{"formula": "rhombohedral ordered Hg0.5Zn0.5Se0.5S0.5", "sg": "R3m", "xc": "r2SCAN+rVV10 and r2SCAN", "largest longitudinal e [C/m²]": 0.50, "largest longitudinal d [pC/N]": 9.4, "largest shear d [pC/N]": 16.8, "size of hydrostatic d [pC/N]": 0.1, "largest longitudinal g [mV m/N]": 69.3, "largest thickness coupling k2 [%]": 1.9}
{"formula": "hexagonal yttrium copper gold oxide Y2CuAuO4", "sg": "P-6m2", "xc": "r2SCAN", "largest longitudinal e [C/m²]": 0.06, "largest longitudinal d [pC/N]": 0.5, "largest shear d [pC/N]": 0.9, "size of hydrostatic d [pC/N]": 0.0, "largest longitudinal g [mV m/N]": 4.6, "largest thickness coupling k2 [%]": 0.0}
{"formula": "tetragonal CuK2P2O7", "sg": "P-42_1m", "xc": "r2SCAN and HSE06", "largest longitudinal e [C/m²]": 0.02, "largest longitudinal d [pC/N]": 0.7, "largest shear d [pC/N]": 2.5, "size of hydrostatic d [pC/N]": 0.0, "largest longitudinal g [mV m/N]": 14.8, "largest thickness coupling k2 [%]": 0.0}
{"formula": "trigonal calcium indium aluminum fluoride CaInAlF6", "sg": "P312", "xc": "r2SCAN", "largest longitudinal e [C/m²]": 0.68, "largest longitudinal d [pC/N]": 53.8, "largest shear d [pC/N]": 111, "size of hydrostatic d [pC/N]": 0.0, "largest longitudinal g [mV m/N]": 338, "largest thickness coupling k2 [%]": 7.2}
{"formula": "orthorhombic MnCu2YSr2O7", "sg": "Ima2", "xc": "r2SCAN+U and PBEsol+U", "largest longitudinal e [C/m²]": 0.24, "largest longitudinal d [pC/N]": 1.8, "largest shear d [pC/N]": 3.4, "size of hydrostatic d [pC/N]": 1.1, "largest longitudinal g [mV m/N]": 11.9, "largest thickness coupling k2 [%]": 0.2}
{"formula": "cubic Cu3B7O13Br", "sg": "F-43c", "xc": "r2SCAN and HSE06", "largest longitudinal e [C/m²]": 0.62, "largest longitudinal d [pC/N]": 3.1, "largest shear d [pC/N]": 5.4, "size of hydrostatic d [pC/N]": 0.0, "largest longitudinal g [mV m/N]": 9.9, "largest thickness coupling k2 [%]": 0.4}
{"formula": "hexagonal GaBaAsO", "sg": "P6_3mc", "xc": "r2SCAN", "largest longitudinal e [C/m²]": 0.38, "largest longitudinal d [pC/N]": 4.9, "largest shear d [pC/N]": 10.7, "size of hydrostatic d [pC/N]": 3.4, "largest longitudinal g [mV m/N]": 43.0, "largest thickness coupling k2 [%]": 1.4}
{"formula": "Ba3Fe2TeO9", "sg": "P63mc", "xc": "r2SCAN+U and HSE06", "largest longitudinal e [C/m²]": 0.61, "largest longitudinal d [pC/N]": 4.6, "largest shear d [pC/N]": 10.3, "size of hydrostatic d [pC/N]": 3.1, "largest longitudinal g [mV m/N]": 23.1, "largest thickness coupling k2 [%]": 1.0}
{"formula": "rhombohedral CaZrO3 (calcium zirconate)", "sg": "R3c", "xc": "r2SCAN", "largest longitudinal e [C/m²]": 1.86, "largest longitudinal d [pC/N]": 11.9, "largest shear d [pC/N]": 16.7, "size of hydrostatic d [pC/N]": 6.3, "largest longitudinal g [mV m/N]": 53.9, "largest thickness coupling k2 [%]": 7.9}
{"formula": "cubic K3SbTe3", "sg": "P2_13", "xc": "r2SCAN+rVV10 and r2SCAN", "largest longitudinal e [C/m²]": 0.01, "largest longitudinal d [pC/N]": 1.1, "size of hydrostatic d [pC/N]": 0.0, "largest longitudinal g [mV m/N]": 15.0, "largest thickness coupling k2 [%]": 0.0, "largest shear thickness coupling k2 [%]": 0.0}
{"formula": "4H-PbI2", "sg": "P63mc", "xc": "r2SCAN+rVV10 and r2SCAN", "largest longitudinal e [C/m²]": 0.06, "largest longitudinal d [pC/N]": 4.3, "largest shear d [pC/N]": 11.1, "size of hydrostatic d [pC/N]": 0.3, "largest longitudinal g [mV m/N]": 32.5, "largest thickness coupling k2 [%]": 0.1}
{"formula": "rhombohedral mercury phosphide HgP2", "sg": "R3m", "xc": "r2SCAN+rVV10 and r2SCAN", "largest longitudinal e [C/m²]": 0.22, "size of hydrostatic d [pC/N]": 2.2, "largest thickness coupling k2 [%]": 0.5}
{"formula": "LiFe(SeO3)2", "sg": "I-42d", "xc": "r2SCAN+U and HSE06", "largest longitudinal e [C/m²]": 0.11, "largest longitudinal d [pC/N]": 2.0, "largest shear d [pC/N]": 7.1, "size of hydrostatic d [pC/N]": 0.0, "largest longitudinal g [mV m/N]": 25.7, "largest thickness coupling k2 [%]": 0.2}
{"formula": "huntite-type terbium aluminum borate", "xc": "r2SCAN", "largest longitudinal e [C/m²]": 0.96, "largest longitudinal d [pC/N]": 5.9, "largest shear d [pC/N]": 13.1, "size of hydrostatic d [pC/N]": 0.0, "largest longitudinal g [mV m/N]": 58.6, "largest thickness coupling k2 [%]": 2.5}
{"formula": "FeTaMoO6", "sg": "P42nm", "xc": "r2SCAN+U and HSE06", "largest longitudinal e [C/m²]": 0.67, "largest longitudinal d [pC/N]": 5.0, "largest shear d [pC/N]": 11.9, "size of hydrostatic d [pC/N]": 1.0, "largest longitudinal g [mV m/N]": 16.2, "largest thickness coupling k2 [%]": 0.4}
{"formula": "BiNiB3O7", "sg": "Aem2", "xc": "r2SCAN+U and HSE06", "largest longitudinal e [C/m²]": 1.60, "largest longitudinal d [pC/N]": 5.0, "largest shear d [pC/N]": 8.2, "size of hydrostatic d [pC/N]": 7.5, "largest longitudinal g [mV m/N]": 41.1, "largest thickness coupling k2 [%]": 7.1}
{"formula": "tetragonal magnesium beryllium telluride MgBeTe2", "sg": "I-42d", "xc": "r2SCAN+rVV10 and r2SCAN", "largest longitudinal e [C/m²]": 0.04, "largest longitudinal d [pC/N]": 0.7, "largest shear d [pC/N]": 2.8, "size of hydrostatic d [pC/N]": 0.0, "largest longitudinal g [mV m/N]": 10.4, "largest thickness coupling k2 [%]": 0.0}
{"formula": "Bi2NiGaO6", "sg": "R3", "xc": "r2SCAN+U and HSE06", "largest longitudinal e [C/m²]": 2.29, "largest longitudinal d [pC/N]": 14.3, "largest shear d [pC/N]": 24.3, "size of hydrostatic d [pC/N]": 15.0, "largest longitudinal g [mV m/N]": 50.3, "largest thickness coupling k2 [%]": 11.3}
{"formula": "YBi2ScO6", "sg": "R3", "xc": "r2SCAN", "largest longitudinal e [C/m²]": 4.56, "largest longitudinal d [pC/N]": 111, "largest shear d [pC/N]": 208, "size of hydrostatic d [pC/N]": 45.9, "largest longitudinal g [mV m/N]": 144, "largest thickness coupling k2 [%]": 48.1}
{"formula": "MgZn2WN4", "sg": "I-42m", "xc": "r2SCAN", "largest longitudinal e [C/m²]": 0.39, "largest longitudinal d [pC/N]": 2.1, "largest shear d [pC/N]": 5.6, "size of hydrostatic d [pC/N]": 0.0, "largest longitudinal g [mV m/N]": 21.1, "largest thickness coupling k2 [%]": 0.5}
{"formula": "tetragonal Cu2Sr2SeSF2", "sg": "P4mm", "xc": "r2SCAN", "largest longitudinal e [C/m²]": 0.17, "largest longitudinal d [pC/N]": 1.6, "largest shear d [pC/N]": 3.5, "size of hydrostatic d [pC/N]": 1.5, "largest longitudinal g [mV m/N]": 15.0, "largest thickness coupling k2 [%]": 0.2}
{"formula": "monoclinic SnAg2BaSe2S2", "sg": "C2", "xc": "r2SCAN+rVV10 and r2SCAN", "largest longitudinal e [C/m²]": 0.28, "largest longitudinal d [pC/N]": 8.2, "largest shear d [pC/N]": 15.3, "size of hydrostatic d [pC/N]": 4.3, "largest longitudinal g [mV m/N]": 72.8, "largest thickness coupling k2 [%]": 1.4}
{"formula": "tetragonal tantalum iridium antimonide Ta4Ir5Sb5", "sg": "I-4", "xc": "r2SCAN", "largest longitudinal e [C/m²]": 0.41, "largest longitudinal d [pC/N]": 2.6, "largest shear d [pC/N]": 4.8, "size of hydrostatic d [pC/N]": 0.0, "largest longitudinal g [mV m/N]": 13.0, "largest thickness coupling k2 [%]": 0.3}
{"formula": "cubic Zn4B6O12Se", "sg": "I-43m", "xc": "r2SCAN", "largest longitudinal e [C/m²]": 0.05, "largest longitudinal d [pC/N]": 0.3, "largest shear d [pC/N]": 0.4, "size of hydrostatic d [pC/N]": 0.0, "largest longitudinal g [mV m/N]": 3.8, "largest thickness coupling k2 [%]": 0.0}